DFT results

## monoclinic Rh₂Pt₄In₇Sn (Pm, no. 6)
r2SCAN results
unit cell volume (Z = 1): 291.6 Å³

## BaSr5Se3Te3 (Cm)
PBEsol results
unit cell volume: 809.0 Å³
number of formula units Z: 2

## cubic Ni₂AgSn (Fm3̄m, no. 225)
PBE results
unit-cell volume (16 atoms): 237.6 Å³

## tetragonal Al₃₂Ge₁₆Te₁₅S (P4̄, no. 81)
HSEsol results
unit cell volume: 1659 Å³
number of formula units Z: 1